DFT results

Compound & Space group & Method & Remark & Result \\
\hline
GaY4N5 & Imm2 & PBEsol & - & unit-cell volume (20 atoms) 328.2 Å³; volume per atom 16.41 Å³ \\
cubic CsPbBr3 & No. 221 & LAK & - & unit-cell volume (Z = 1) 215.0 Å³ \\
ilmenite NiTiO3 & R-3 & r²SCAN+U & - & unit-cell volume (hexagonal axes) 303.9 Å³; number of atoms in the cell 30; volume per atom 10.13 Å³ \\
anti-CdI2-type Ti2O & P-3m1 & N12 & - & unit-cell volume (Z = 1) 35.61 Å³; volume per atom 11.87 Å³ \\
CsNaTeSe & No. 156 & HSE06 & - & unit-cell volume 163.4 Å³; number of formula units Z 1; volume per atom 40.86 Å³ \\
Ba2RuO3(BO3) & P63mc & r2SCAN & - & unit-cell volume (20 atoms) 273.2 Å³ \\
CoNiMn2 & P-6m2 & r2SCAN & doubtful: the run may have ended in a false, metastable or unconverged electronic or spin state & unit-cell volume (8 atoms) 81.77 Å³ \\
Ti2IrGa2 & I4/mmm & r2SCAN & - & unit-cell volume (Z = 2) 155.0 Å³ \\
MgAgInAl & No. 8 & r2SCAN & - & unit-cell volume (8 atoms) 168.0 Å³ \\
Nb3ZnMg2 & No. 123 & PBEsol & - & unit-cell volume 105.1 Å³; number of formula units Z 1 \\
Sc3Ir & No. 63 & r2SCAN & - & unit-cell volume 341.0 Å³; number of atoms in the cell 16 \\
HfGe2SiO8 & No. 6 & PBEsol & - & unit-cell volume 117.2 Å³; number of formula units Z 1; volume per atom 9.771 Å³ \\
HfVSn & No. 139 & r²SCAN+D3(BJ)-ATM+SOC & - & unit-cell volume (Z = 4) 227.2 Å³; volume per atom 18.94 Å³ \\
Zn2HfO4 & No. 12 & MS-B86bl & - & unit-cell volume (14 atoms) 182.5 Å³ \\
Ho2CoPa4O14 & No. 136 & r²SCAN+U & - & unit-cell volume 619.5 Å³; number of formula units Z 2 \\
Bi2Ge2S5 & No. 62 & r²SCAN+rVV10 & - & unit-cell volume 820.8 Å³; number of atoms in the cell 36 \\
NiIn2 & No. 123 & AM05 & - & unit-cell volume (3 atoms) 57.46 Å³ \\
Cr5O12 & Pbcn & r²SCAN+U & - & unit-cell volume 962.9 Å³; number of atoms in the cell 68; volume per atom 14.16 Å³ \\
CsSb & No. 216 & PBEsol & - & unit-cell volume 605.4 Å³; number of atoms in the cell 8 \\
MgCd2S3 & Cmc21 & r²SCAN+rVV10 & - & unit-cell volume 579.4 Å³; number of atoms in the cell 24 \\
K2Ni3Te4 & No. 166 & PBE & - & unit-cell volume (hexagonal axes, Z = 3) 824.9 Å³ \\
NpSn3 & Pm-3m & PET-OMat-S (machine-learned potential) & - & unit-cell volume 101.3 Å³; number of formula units Z 1; volume per atom 25.34 Å³ \\
cubic KTaO3 & - & r2SCAN & - & unit-cell volume 63.81 Å³; number of atoms in the cell 5 \\
In4P3Te & No. 221 & LDA & - & unit-cell volume 176.7 Å³; number of atoms in the cell 8; volume per atom 22.08 Å³ \\